cubic thallium(I) hexafluorosilicate (space group Fm-3m, no. 225) was studied in r2SCAN0, where its unit cell volume equals 606.2 Å³ and its number of atoms in the cell equals 36.

trigonal LiZrSe2 (space group P-3m1, no. 164) was studied in HSE06 hybrid DFT, where its unit cell volume equals 79.62 Å³ and its number of formula units Z equals 1.

Within DFT (PBEsol), CaHgGe (space group P63/mmc) is found to have a cell volume of 141.8 Å³ and a number of formula units Z of 2.

Within DFT (PBEsol), TiP (space group Fm-3m) is found to have a unit cell volume (8 atoms) of 119.8 Å³ and a volume per atom of 14.98 Å³.

Within r2SCAN meta-GGA, monoclinic Ni25RhPd5AuGe30BAs (space group Pm, no. 6) is found to have a conventional cell volume of 886.4 Å³, a number of atoms in the cell of 64 and a volume per atom of 13.85 Å³.

Within DFT (PBEsol), tetragonal Cs3RbCa4As2Sb2 (space group I4mm, no. 107) is found to have a unit cell volume of 918.3 Å³ and a number of formula units Z of 2.

Within PET-OMat-S+D3(BJ) (machine-learned potential), tetragonal silicon diselenide (space group P4_2/mnm, no. 136) is found to have a unit cell volume of 125.7 Å³ and a number of atoms in the cell of 6.

Within r2SCAN meta-GGA, monoclinic Li7Ag32AuF40 (space group P2, no. 3) is found to have a unit-cell volume of 1050 Å³ and a number of atoms in the cell of 80.

Within PET-OMat-S+D3(BJ) (machine-learned potential), rhombohedral Bi2Sb2Te3 (space group R-3m, no. 166) is found to have a conventional cell volume (hexagonal axes) of 678.7 Å³ and a number of atoms in the cell of 21.

alpha-ThSi2-type lanthanum disilicide was studied in rev-vdW-DF2, where its cell volume (Z = 4) equals 258.6 Å³.

tetragonal LaNi4Ge2 (space group I4/mcm, no. 140) was studied in MACE-MPA-0 (machine-learned potential), where its unit cell volume (Z = 4) equals 422.2 Å³.

Within r2SCAN meta-GGA, tetragonal Ti2ZnAl (space group P4/mmm, no. 123) is found to have a unit-cell volume (4 atoms) of 63.36 Å³.

trigonal EuAcO2Se (space group P3m1, no. 156) was studied in r2SCAN meta-GGA, where its cell volume V equals 104.8 Å³ and its number of atoms in the cell equals 5.

Within r2SCAN meta-GGA, orthorhombic Sr3HfZr2O9 (space group Cmmm, no. 65) is found to have a cell volume of 424.4 Å³, a number of atoms in the cell of 30 and a volume per atom of 14.15 Å³.

trigonal Ti2NCl2 (space group P-3m1, no. 164) was studied in rev-vdW-DF2, where its unit-cell volume equals 75.70 Å³ and its number of formula units Z equals 1.

cubic Rb2PbBr6 (space group Fm-3m, no. 225) was studied in DFT (PBE), where its conventional cell volume equals 1372 Å³ and its number of formula units Z equals 4.

Within HSE06 hybrid DFT, In3GaS3Se3 (space group R3) is found to have a unit cell volume (hexagonal axes, 30 atoms) of 684.1 Å³.

Within r2SCAN meta-GGA, hexagonal Sc3Ni2In3 (space group P-62m, no. 189) is found to have a cell volume of 151.6 Å³ and a number of formula units Z of 1.

Within DFT (PBEsol), monoclinic Hf2Ti2C3 (space group C2/m, no. 12) is found to have a volume of the unit cell of 179.2 Å³, a number of formula units Z of 2 and a volume per atom of 12.80 Å³.

Within r2SCAN+D4, orthorhombic ZnAlGaO4 (space group Imma, no. 74) is found to have a unit cell volume of 274.0 Å³ and a number of atoms in the cell of 28.

beta-gallia (space group C2/m, no. 12) was studied in GFN1-xTB (tight binding), where its volume of the conventional unit cell (Z = 4) equals 223.7 Å³.

Within HSE06 hybrid DFT, orthorhombic MgMnPt2 (space group Cmmm, no. 65) is found to have a conventional cell volume of 123.6 Å³ and a number of formula units Z of 2.

SrAu2O2 (space group I41/amd) was studied in SevenNet-l3i5 (machine-learned potential), where its unit cell volume (20 atoms) equals 358.7 Å³.

rhombohedral PbHgF3 (space group R3c, no. 161) was studied in PET-MAD-S 1.6 (machine-learned potential), where its unit cell volume (hexagonal axes) equals 522.2 Å³, its number of atoms in the cell equals 30 and its volume per atom equals 17.41 Å³.

cubic Rb2CaZnF6 (space group Fm-3m, no. 225) was studied in r2SCAN meta-GGA, where its unit cell volume (Z = 4) equals 622.7 Å³ and its volume per atom equals 15.57 Å³.

tetragonal La4SnBi2 (space group I-42d, no. 122) was studied in r2SCAN+rVV10, where its unit cell volume (28 atoms) equals 950.9 Å³ and its volume per atom equals 33.96 Å³.

SrPdSi (space group P213) was studied in r2SCAN meta-GGA, where its cell volume V (Z = 4) equals 278.2 Å³.

trigonal Ca2CrSbO6 (space group P-31c, no. 163) was studied in r2SCAN+U, where its cell volume V equals 256.0 Å³ and its number of formula units Z equals 2.

tetragonal ordered Sc0.5Ga0.5N (space group P4/mmm, no. 123) was studied in SevenNet-0 (machine-learned potential), where its cell volume (4 atoms) equals 43.05 Å³.

Within r2SCAN meta-GGA, ZrZnAl2 (space group Cmmm) is found to have a cell volume of 133.7 Å³ and a number of formula units Z of 2.

Within PET-OMAD-S (machine-learned potential), rock-salt TaC (space group Fm-3m) is found to have a volume of the conventional unit cell (8 atoms) of 87.53 Å³.

Within DFT (PBEsol), tetragonal CrAu5 (space group P4/mmm, no. 123) (remark: not the ground state) is found to have a unit cell volume (Z = 1) of 99.60 Å³.